[r2SCAN+U] K3NpMo2O10 (P-1): shortest Mo–O bond length = 1.74 angstrom, shortest Np–O bond length = 1.84 angstrom, shortest K–O bond length = 2.63 angstrom
[DFT (r2SCAN)] CaEu(OH)2Br2 (P3m1): shortest O–H bond length = 0.97 angstrom, shortest Ca–O bond length = 2.40 angstrom, shortest Eu–O bond length = 2.43 angstrom, shortest H–Br bond length = 2.82 angstrom
[DFT (r2SCAN)] Rb2NaNpF6 (P-1): shortest Na–F bond length = 2.28 angstrom, shortest Np–F bond length = 2.30 angstrom, shortest Rb–F bond length = 2.86 angstrom
[r2SCAN+rVV10] C16H28Cl6MnN4 (P-1): shortest N–H bond length = 1.03 angstrom, shortest H–C bond length = 1.08 angstrom, shortest C–C distance = 1.39 angstrom, shortest H–Cl bond length = 2.19 angstrom, shortest Mn–Cl bond length = 2.50 angstrom
[DFT (r2SCAN)] ordered Mg0.5Cd0.5S (P3m1): shortest Cd–S bond length = 2.45 angstrom, shortest Mg–S bond length = 2.48 angstrom
[DFT (r2SCAN)] LiYb2Pt2 (Immm): shortest Li–Pt bond length = 2.57 angstrom, shortest Yb–Pt bond length = 2.94 angstrom
[r2SCAN+rVV10] Rb3BiSe3 (P2_13): shortest Bi–Se bond length = 2.67 angstrom, shortest Rb–Se bond length = 3.37 angstrom
[DFT (r2SCAN)] Rb6Au4F (P4/mnc): shortest Rb–F bond length = 2.67 angstrom, shortest Au–Au distance = 2.86 angstrom
[DFT (r2SCAN)] Ce2O2Se (P-3m1): shortest Ce–O bond length = 2.38 angstrom, shortest Ce–Se bond length = 3.10 angstrom
[r2SCAN+U] NaNi4(PO4)3 (Pnnm): shortest P–O bond length = 1.50 angstrom, shortest Ni–O bond length = 1.94 angstrom, shortest Na–O bond length = 2.47 angstrom
[r2SCAN+rVV10] Cs6Ag2Br3Cl (C2/m): shortest Cs–Cl bond length = 3.53 angstrom, shortest Cs–Br bond length = 3.56 angstrom, shortest Cs–Ag bond length = 3.67 angstrom
[r2SCAN+rVV10] CsCuInCl6 (C2): shortest Cu–Cl bond length = 2.29 angstrom, shortest In–Cl bond length = 2.45 angstrom, shortest Cs–Cl bond length = 3.39 angstrom
[r2SCAN+U] SrCu(SeO4)2 (P-1): shortest Se–O bond length = 1.63 angstrom, shortest Cu–O bond length = 1.99 angstrom, shortest Sr–O bond length = 2.79 angstrom
[DFT (r2SCAN)] Co2AgAl3 (P4/mmm): shortest Co–Al bond length = 2.43 angstrom, shortest Ag–Al bond length = 2.82 angstrom
[DFT (r2SCAN)] RuRh (P-6m2): shortest Ru–Rh bond length = 2.66 angstrom
[DFT (r2SCAN)] HfNb3Cr8 (P3m1): shortest Cr–Cr distance = 2.41 angstrom, shortest Nb–Cr bond length = 2.84 angstrom, shortest Hf–Cr bond length = 2.88 angstrom